Calculated properties

At the r²SCAN level, YScNi2 (Amm2) shows a mean Bader basin volume V$_{Bader}$ of Y of 16.1 Å³, a mean Bader basin volume V$_{Bader}$ of Sc of 12.4 Å³ and a mean Bader basin volume V$_{Bader}$ of Ni of 22.2 Å³.

According to r²SCAN+rVV10, C$_3$H$_7$NO$_7$Zn (P2$_1$2$_1$2$_1$) has a mean Bader basin volume V$_{Bader}$ of N of 12.0 Å³, a mean Bader basin volume V$_{Bader}$ of H of 3.8 Å³, a mean Bader basin volume V$_{Bader}$ of Zn of 8.8 Å³, a mean Bader basin volume V$_{Bader}$ of C of 6.3 Å³ and a mean Bader basin volume V$_{Bader}$ of O of 15.7 Å³.

According to r²SCAN+rVV10, Na3Ba2US6 (C2/m) has a mean Bader basin volume V$_{Bader}$ of Na of 10.1 Å³, a mean Bader basin volume V$_{Bader}$ of Ba of 26.9 Å³, a mean Bader basin volume V$_{Bader}$ of U of 18.5 Å³ and a mean Bader basin volume V$_{Bader}$ of S of 35.7 Å³.

According to r²SCAN, AuPt$_2$Pd$_3$ (P4/mmm) has a mean Bader basin volume V$_{Bader}$ of Pd of 14.3 Å³, a mean Bader basin volume V$_{Bader}$ of Pt of 16.4 Å³ and a mean Bader basin volume V$_{Bader}$ of Au of 17.0 Å³.

At the r²SCAN+rVV10 level, CsNd2CuSe4 (Cmcm) shows a mean Bader basin volume V$_{Bader}$ of Cs of 34.6 Å³, a mean Bader basin volume V$_{Bader}$ of Nd of 20.1 Å³, a mean Bader basin volume V$_{Bader}$ of Cu of 15.1 Å³ and a mean Bader basin volume V$_{Bader}$ of Se of 34.9 Å³.

According to r²SCAN, Ag$_5$Pd$_3$ (Cmmm) has a mean Bader basin volume V$_{Bader}$ of Pd of 16.8 Å³ and a mean Bader basin volume V$_{Bader}$ of Ag of 16.0 Å³.

At the r²SCAN+rVV10 level, CaLiBr$_3$ (P2$_1$/m) shows a mean Bader basin volume V$_{Bader}$ of Li of 3.9 Å³, a mean Bader basin volume V$_{Bader}$ of Ca of 13.7 Å³ and a mean Bader basin volume V$_{Bader}$ of Br of 42.0 Å³.

According to r²SCAN, ScVO4 (C2/m) has a mean Bader basin volume V$_{Bader}$ of Sc of 8.6 Å³, a mean Bader basin volume V$_{Bader}$ of V of 6.8 Å³ and a mean Bader basin volume V$_{Bader}$ of O of 14.9 Å³.

At the r²SCAN level, Zn$_6$Co$_6$Y (Immm) shows a mean Bader basin volume V$_{Bader}$ of Y of 14.4 Å³, a mean Bader basin volume V$_{Bader}$ of Co of 13.1 Å³ and a mean Bader basin volume V$_{Bader}$ of Zn of 13.8 Å³.

At the r²SCAN+rVV10 level, SrCaP2 (P-62m) shows a mean Bader basin volume V$_{Bader}$ of Sr of 19.9 Å³, a mean Bader basin volume V$_{Bader}$ of Ca of 14.8 Å³ and a mean Bader basin volume V$_{Bader}$ of P of 34.6 Å³.

According to r²SCAN+U, In$_2$Mn$_3$Sb$_3$O$_{14}$ (C2/m) has a mean Bader basin volume V$_{Bader}$ of Mn of 9.8 Å³, a mean Bader basin volume V$_{Bader}$ of In of 12.5 Å³, a mean Bader basin volume V$_{Bader}$ of Sb of 8.7 Å³ and a mean Bader basin volume V$_{Bader}$ of O of 12.7 Å³.

At the r²SCAN level, RbKGa3 (I4/mmm) shows a mean Bader basin volume V$_{Bader}$ of Rb of 28.8 Å³, a mean Bader basin volume V$_{Bader}$ of K of 24.1 Å³ and a mean Bader basin volume V$_{Bader}$ of Ga of 29.8 Å³.